{"formula": "MgLa2TlN", "sg": "P4/mmm, No. 123", "xc": "HSE06 hybrid DFT", "cell volume V (5 atoms) [Å³]": 119.4, "volume per atom [Å³]": 23.89}
{"formula": "V4Mo3", "sg": "R-3m, No. 166", "xc": "MACE-MPA-0 (machine-learned potential)", "conventional cell volume (hexagonal axes, 21 atoms) [Å³]": 303.4}
{"formula": "NbZrInC", "sg": "P-3m1, No. 164", "xc": "r2SCAN meta-GGA", "unit cell volume (8 atoms) [Å³]": 136.5}
{"formula": "scheelite-type barium tungstate", "xc": "DFT (PBEsol)", "unit cell volume (Z = 4) [Å³]": 394.8}
{"formula": "Cu6Ge2HI7", "sg": "P3m1", "xc": "HSE06+D3", "unit cell volume (16 atoms) [Å³]": 400.3}
{"formula": "WPd4", "sg": "I4/m", "xc": "r2SCAN meta-GGA", "unit cell volume [Å³]": 148.0, "number of formula units Z": 2}
{"formula": "Sr2LaP2", "sg": "P-3m1, No. 164", "xc": "optB86b-vdW", "volume of the conventional unit cell [Å³]": 175.0, "number of formula units Z": 1}
{"formula": "Rb4MoSeS3", "sg": "R3m, No. 160", "xc": "DFT (PBE)", "volume of the conventional unit cell (hexagonal axes) [Å³]": 956.0, "number of atoms in the cell": 27}
{"formula": "Ce2N2Cl5", "sg": "Cmmm, No. 65", "xc": "DFT (PBEsol)", "volume of the unit cell (18 atoms) [Å³]": 466.9}
{"formula": "Ga2InAsSb2", "sg": "P3m1, No. 156", "xc": "DFT (PBEsol)", "volume of the unit cell [Å³]": 171.3, "number of atoms in the cell": 6}
{"formula": "Ta4Al3GaB4", "sg": "Cm, No. 8", "xc": "SG4", "cell volume V [Å³]": 296.9, "number of atoms in the cell": 24}
{"formula": "AgSeO4", "sg": "C2/c, No. 15", "xc": "r2SCAN meta-GGA", "unit cell volume [Å³]": 371.8, "number of atoms in the cell": 24}
{"formula": "Ca2SnS4", "sg": "Pnma, No. 62", "xc": "r2SCANh", "unit-cell volume (28 atoms) [Å³]": 751.0, "volume per atom [Å³]": 26.82}
{"formula": "Ni3BiSbSe2", "sg": "R-3m, No. 166", "xc": "r2SCAN meta-GGA", "cell volume V (hexagonal axes) [Å³]": 391.9, "number of atoms in the cell": 21}
{"formula": "Sr4NiS6", "sg": "R-3c, No. 167", "xc": "PET-OMat-S (machine-learned potential)", "unit-cell volume (hexagonal axes, Z = 6) [Å³]": 1580, "volume per atom [Å³]": 23.94}
{"formula": "Au4N3Cl3", "sg": "C2, No. 5", "xc": "PET-OMat-S (machine-learned potential)", "volume of the conventional unit cell [Å³]": 397.1, "number of atoms in the cell": 20, "volume per atom [Å³]": 19.86}